First-principles data

1. CdMgSSe [R3m, #160]: r2SCAN and r2SCAN+rVV10 (remark: signs depend on the cell's orientation) ionic Pockels coefficient r33 -0.28 pm/V, ionic Pockels coefficient r22 -0.39 pm/V, ionic Pockels coefficient r13 -0.46 pm/V, ionic Pockels coefficient r51 -0.27 pm/V
2. BaAg2SiSe3S [P1]: r2SCAN and r2SCAN+rVV10 (remark: signs depend on the cell's orientation) ionic Pockels coefficient r43 2.49 pm/V, ionic Pockels coefficient r11 -1.39 pm/V, ionic Pockels coefficient r22 -1.16 pm/V, ionic Pockels coefficient r32 1.23 pm/V, ionic Pockels coefficient r53 1.47 pm/V, ionic Pockels coefficient r21 1.24 pm/V
3. AgGeInSe4 [I-4, #82]: r2SCAN and r2SCAN+rVV10 (remark: signs depend on the cell's orientation) ionic Pockels coefficient r41 -1.13 pm/V, ionic Pockels coefficient r63 -0.67 pm/V, ionic Pockels coefficient r51 0.43 pm/V, ionic Pockels coefficient r13 0.08 pm/V
4. Cu6S8WZr [F-43m, #216]: r2SCAN (remark: signs depend on the cell's orientation) ionic Pockels coefficient r41 0.41 pm/V